Calculated properties

DFT (r2SCAN) gives tetragonal Pt2CuGa (I4/mmm) an E_hull of 0.0 meV atom⁻¹, an energy of cohesion of 5.04 eV/atom, a density of states at the Fermi level of 0.24 per eV per atom, a γ_bare of 2.28 mJ/(mol K²), a density ρ of 15.6 g/cm^3 and a heat of formation with spin-orbit effects included of -0.491 eV/atom.
DFT (r2SCAN) predicts that tetragonal YCo4Sb2 (P4_2/mnm) has an E_hull of 227 meV atom⁻¹, an energy of cohesion of 4.22 eV/atom, a density of states at the Fermi level of 0.46 per eV per atom, a γ_bare of 7.63 mJ/(mol K²), a density ρ of 8.12 g/cm^3 and a heat of formation with spin-orbit effects included of -0.198 eV/atom.
DFT (r2SCAN) gives tetragonal Hf2Cu2Sn (P4/mbm) an E_hull of 0.0 meV atom⁻¹, an energy of cohesion of 5.07 eV/atom, a density of states at the Fermi level of 0.30 per eV per atom, a γ_bare of 3.55 mJ/(mol K²), a density ρ of 11.4 g/cm^3 and a heat of formation with spin-orbit effects included of -0.314 eV/atom.
DFT (r2SCAN) predicts that monoclinic La10Y9S27 (C2/m) has an E_hull of 0.0 meV atom⁻¹, an energy of cohesion of 5.90 eV/atom, a density of states at the Fermi level of 0.10 per eV per atom, a γ_bare of 11.0 mJ/(mol K²) and a density ρ of 4.59 g/cm^3.
DFT (r2SCAN) gives tetragonal HfZrMoPt (P4mm) an E_hull of 32 meV atom⁻¹, an energy of cohesion of 6.49 eV/atom, a density of states at the Fermi level of 0.63 per eV per atom, a γ_bare of 6.00 mJ/(mol K²), a density ρ of 12.76 g/cm^3 and a heat of formation with spin-orbit effects included of -0.639 eV/atom.
DFT (r2SCAN) predicts that NbRhAl (P63/mmc) has an E_hull of 91 meV atom⁻¹, an energy of cohesion of 5.85 eV/atom, a density of states at the Fermi level of 0.42 per eV per atom, a γ_bare of 3.00 mJ/(mol K²) and a density ρ of 8.12 g/cm^3.
DFT (r2SCAN) predicts that tetragonal Sr2Pd3InAs4 (P-4m2) has an E_hull of 74 meV atom⁻¹, an energy of cohesion of 3.74 eV/atom, a density of states at the Fermi level of 0.44 per eV per atom, a γ_bare of 10.3 mJ/(mol K²) and a density ρ of 7.13 g/cm^3.
DFT (r2SCAN) gives tetragonal Pt7CuGe2 (I4/mmm) an E_hull of 27 meV atom⁻¹, an energy of cohesion of 5.43 eV/atom, a density of states at the Fermi level of 0.54 per eV per atom, a γ_bare of 12.8 mJ/(mol K²), a density ρ of 16.57 g/cm^3 and a heat of formation with spin-orbit effects included of -0.254 eV/atom.
DFT (r2SCAN) predicts that Ca2Rh4PdAs3 (P-4m2) has an E_hull of 90 meV atom⁻¹, an energy of cohesion of 4.62 eV/atom, a density of states at the Fermi level of 0.68 per eV per atom, a γ_bare of 16.1 mJ/(mol K²) and a density ρ of 7.68 g/cm^3.
r²SCAN+U predicts that Ba3PbFe2O9 (P-3m1) has an E_hull of 48 meV atom⁻¹, a density of states at the Fermi level of 0.14 per eV per atom, a γ_bare of 4.8 mJ/(mol K²), a density ρ of 7.21 g/cm^3 and a heat of formation with spin-orbit effects included of -2.076 eV/atom.
DFT (r2SCAN) predicts that orthorhombic Hf2Ni3Al5 (Cmc2_1) has an E_hull of 53 meV atom⁻¹, an energy of cohesion of 5.07 eV/atom, a density of states at the Fermi level of 0.37 per eV per atom, a γ_bare of 8.8 mJ/(mol K²), a density ρ of 7.47 g/cm^3 and a heat of formation with spin-orbit effects included of -0.606 eV/atom.
DFT (r2SCAN) predicts that tetragonal MgHfSb (P4/nmm) has an E_hull of 0.0 meV atom⁻¹, an energy of cohesion of 4.06 eV/atom, a density of states at the Fermi level of 0.23 per eV per atom, a γ_bare of 1.65 mJ/(mol K²), a density ρ of 7.91 g/cm^3 and a heat of formation with spin-orbit effects included of -0.516 eV/atom.
DFT (r2SCAN) predicts that hexagonal Hf3Zr3ZnBi2 (P-62m) has an E_hull of 0.0 meV atom⁻¹, an energy of cohesion of 5.06 eV/atom, a density of states at the Fermi level of 0.45 per eV per atom, a γ_bare of 9.63 mJ/(mol K²), a density ρ of 10.71 g/cm^3 and a heat of formation with spin-orbit effects included of -0.351 eV/atom.
r²SCAN+rVV10 predicts that Sr3Pd2Sb4 (C2/m) has an E_hull of 36 meV atom⁻¹, an energy of cohesion of 3.82 eV/atom, a density of states at the Fermi level of 0.35 per eV per atom, a γ_bare of 7.47 mJ/(mol K²), a density ρ of 6.26 g/cm^3 and a heat of formation with spin-orbit effects included of -0.939 eV/atom.
r²SCAN+U gives TlCr2SnO8 (C2/m) an E_hull of 91 meV atom⁻¹, a density of states at the Fermi level of 0.23 per eV per atom, a γ_bare of 6.6 mJ/(mol K²), a density ρ of 4.78 g/cm^3 and a heat of formation with spin-orbit effects included of -1.627 eV/atom.
DFT (r2SCAN) gives cubic FeNiIrGa (F-43m) an E_hull of 32 meV atom⁻¹, an energy of cohesion of 5.11 eV/atom, a density of states at the Fermi level of 0.86 per eV per atom, a γ_bare of 8.08 mJ/(mol K²), a density ρ of 12.18 g/cm^3 and a heat of formation with spin-orbit effects included of -0.279 eV/atom.